According to r²SCAN, Rh3CaC (space group #221) has a shear modulus of 82.0 GPa, a Young's modulus (Y) of 214 GPa, a lateral contraction ratio ν of 0.31, a mass density of 8.49 g/cm3, a bulk modulus B of 186 GPa and a universal anisotropy index A^U of 0.15. At the r2SCAN+rVV10 with HSE06 band edges level, a film of cubic BeTe(110) on cubic Ge(110) shows a valence band lineup (film measured from the substrate) of -1.10 eV and a conduction band lineup (film measured from the substrate) of 0.611 eV. According to r²SCAN, InScGe (space group #63) has a V_zz at the Sc nucleus of 1.29 ×10²¹ V/m², a η_Q(Sc) of 0.55, a magnitude of C_Q(Sc) of 6.88 MHz, a highest zero-field quadrupole resonance frequency of the Sc nuclei of 1.43 MHz, a V_zz at the In nucleus of -9.78 ×10²¹ V/m² and a η_Q(In) of 0.65. According to r²SCAN, Rh4MgSc5 (space group #123) has a scandium 3d density of states at the Fermi energy per eV per scandium atom of 0.37 and a rhodium 4d density of states at the Fermi energy per eV per rhodium atom of 0.30. According to r²SCAN, In2Ga6Sn (space group P-3m1) has a density of electronic states at ε_F of 0.35 per eV per atom. At the r2SCAN+rVV10 level, Mg4RbSb3 (space group #123) (T = 300 K) shows a median group velocity v_g of the heat carriers in the direction of maximum thermal conductivity of 1.4 km s⁻¹ and a median relaxation time τ of the heat carriers in the direction of maximum thermal conductivity of 6.0 ps. At the r²SCAN level, Rh5MgCa2Si2 (space group #127) shows a CIELAB lightness L* of 79, a color coordinate a* of -1, a CIE 1976 b* coordinate of 7 and a C* of 7. According to r²SCAN, La4Pd12Al (space group Im-3m) has a lanthanum 5d density of states at the Fermi energy per eV per lanthanum atom of 0.16, a lanthanum 4f density of states at the Fermi energy per eV per lanthanum atom of 0.035, a palladium 4d density of states at the Fermi energy per eV per palladium atom of 0.081 and an aluminum 3p density of states at the Fermi energy per eV per aluminum atom of 0.77.